Calculations on Cu7Ga (Fm-3m) with the RPA on a reaction (on r2SCAN's orbitals) yield an energy released on reaction with solid S (RPA) of 1.13 eV per S atom.